First-principles data

We ran r2SCAN+rVV10 with HSE06 band edges on the MgO(100)/GaAs(100) interface, fit 2 (remark: this method missed its lab check) and found that its Ec(MgO) - Ec(GaAs) is 2.29 eV. As measured, the interface of GaAs with MgO has a conduction band offset of 2.2 eV (MgO's edge is the higher, n-type GaAs).

When the GaAs(110)/CuInS₂(110) interface is calculated with r2SCAN+rVV10 (remark: this method missed its lab check), the Ec(GaAs) - Ec(CuInS₂) is 0.68 eV.